Calculated properties

AlCu5 (#12); r2SCAN; ΔE_f -0.13 eV/atom
Fe6Sn6Zr (#191); PBE; ΔE_f -0.07 eV/atom
TaMo2 (P-3m1); LDA; ΔE_f -0.13 eV/atom
perovskite LaN2OTa (#74); HSE06; ΔE_f -2.04 eV/atom
CsTmZnSe3 (Cmcm); r2SCAN; ΔE_f -1.66 eV/atom
HgO3Pb (#161); r2SCAN; ΔE_f -0.71 eV/atom
Li2ThN2 (P-3m1); r2SCAN; ΔE_f -1.21 eV/atom
B8HfNb3 (#191); RPBE (remark: doubtful: it includes the strain energy of another functional's geometry); ΔE_f -0.81 eV/atom